{"compound": "C10H8N6O4Tl2", "space_group": "P21/c", "method": "r²SCAN+rVV10", "electron effective mass at 3° from the a axis [m₀]": 2.4, "electron effective mass at 3° from the normal to the ab plane [m₀]": 17, "m_e* along b [m₀]": 20}
{"compound": "TmTl2RbCl6", "space_group": "R-3", "method": "r²SCAN+rVV10", "electron effective mass in the ab plane [m₀]": 1.1, "electron effective mass along the c axis [m₀]": 0.73}
{"compound": "lorándite TlAsS2", "method": "r²SCAN+rVV10", "electron effective mass at 6° from the normal to the ab plane [m₀]": 0.28, "electron effective mass at 6° from the a axis [m₀]": 1.3, "m_e* along b [m₀]": 2.7}
{"compound": "InTl2I3", "space_group": "Immm", "method": "r²SCAN+rVV10", "electron effective mass along [100] [m₀]": 0.30, "m_e* along b [m₀]": 0.31, "electron effective mass along the c axis [m₀]": 0.31}
{"compound": "AuRb4BrCl2", "space_group": "I4/mmm", "method": "r²SCAN+rVV10", "electron effective mass in the ab plane [m₀]": 0.61, "electron effective mass along the c axis [m₀]": 11}
{"compound": "Lu(ClO4)3·3H2O", "space_group": "P-1", "method": "r²SCAN+rVV10", "conduction-band effective mass at 16° from [11−1] [m₀]": 0.58, "conduction-band effective mass at 22° from [1−10] [m₀]": 0.64, "conduction-band effective mass at 14° from [101] [m₀]": 0.76}
{"compound": "WInSr2O6", "space_group": "P21/c", "method": "r²SCAN+U", "electron effective mass at 11° from the a axis [m₀]": 3.1, "m_e* along b [m₀]": 4.3, "electron effective mass at 11° from the normal to the ab plane [m₀]": 8.0}
{"compound": "VCrO3", "space_group": "P1", "method": "r²SCAN+U", "electron effective mass along [100] [m₀]": 7.0, "electron mass 2° off the c-axis [m₀]": 38}
{"compound": "WTiFeO6", "space_group": "P42nm", "method": "r²SCAN+U", "electron effective mass in the ab plane [m₀]": 2.6, "electron effective mass along the c axis [m₀]": 1.4}
{"compound": "TlInCl2", "space_group": "P4mm", "method": "r²SCAN+rVV10", "electron effective mass in the ab plane [m₀]": 0.36, "electron effective mass along the c axis [m₀]": 0.44}
{"compound": "SnGeSi2", "space_group": "I-42d", "method": "r²SCAN", "electron effective mass in the ab plane [m₀]": 0.21, "electron effective mass along the c axis [m₀]": 0.72}
{"compound": "RuRhCaO6", "space_group": "P-31c", "method": "r²SCAN", "electron effective mass in the ab plane [m₀]": 1.5, "electron effective mass along the c axis [m₀]": 28}
{"compound": "Be2TlKF8", "space_group": "C2/m", "method": "r²SCAN", "m_e* along b [m₀]": 1.1, "electron effective mass along [100] [m₀]": 1.3, "m_e* (⊥ ab) [m₀]": 4.9}
{"compound": "C18H13Br", "space_group": "P-1", "method": "r²SCAN+rVV10", "electron mass 9° off the c-axis [m₀]": 1.1, "electron effective mass at 20° from the a axis [m₀]": 5.9, "conduction-band effective mass 7° off the ac-plane normal [m₀]": 16}
{"compound": "SnAg2BaTeSe3", "space_group": "P1", "method": "r²SCAN+rVV10", "conduction-band effective mass at 4° from [10−1] [m₀]": 0.39, "conduction-band effective mass at 11° from [111] [m₀]": 0.45, "effective electron mass m*_e (∥ [1−11]) [m₀]": 0.59}
{"compound": "C19H14Cl2O2", "space_group": "P-1", "method": "r²SCAN+rVV10", "electron effective mass at 4° from the a axis [m₀]": 7.6, "electron effective mass at 12° from the normal to the ab plane [m₀]": 14}
{"compound": "P4O7S", "space_group": "P-1", "method": "r²SCAN+rVV10", "electron mass 12° off the c-axis [m₀]": 0.95, "effective mass of electrons at an angle of 11° to the normal of the (100) plane [m₀]": 2.2, "effective electron mass along a direction 9° from [010] [m₀]": 5.2}
{"compound": "TaLaS4", "space_group": "I41/amd", "method": "r²SCAN+rVV10", "electron effective mass in the ab plane [m₀]": 1.1, "electron effective mass along the c axis [m₀]": 0.44}
{"compound": "RePr3O7", "space_group": "Cmcm", "method": "r²SCAN", "m_e* along b [m₀]": 1.5, "electron effective mass along [100] [m₀]": 22}
{"compound": "Ca2Rb3Cl7", "space_group": "I4/mmm", "method": "r²SCAN+rVV10", "electron effective mass in the ab plane [m₀]": 0.45, "electron effective mass along the c axis [m₀]": 0.50}
{"compound": "Ba3AsP", "space_group": "Cmmm", "method": "r²SCAN+rVV10", "electron effective mass along the c axis [m₀]": 0.19, "m_e* along b [m₀]": 0.51, "electron effective mass along [100] [m₀]": 0.73}
{"compound": "PbLi3F7", "space_group": "Cm", "method": "r²SCAN", "electron effective mass at 7° from the normal to the ab plane [m₀]": 0.90, "m_e* along b [m₀]": 1.1, "electron effective mass at 7° from the a axis [m₀]": 1.2}
{"compound": "Nd2CaPo4", "space_group": "P2/m", "method": "r²SCAN+rVV10", "m_e* along b [m₀]": 0.23, "effective electron mass m*_e (∥ [101]) [m₀]": 0.28, "effective electron mass m*_e (∥ [10−1]) [m₀]": 1.9}
{"compound": "Pm2GeI2", "space_group": "P-3m1", "method": "r²SCAN+rVV10", "electron effective mass in the ab plane [m₀]": 0.21, "electron effective mass along the c axis [m₀]": 1.2}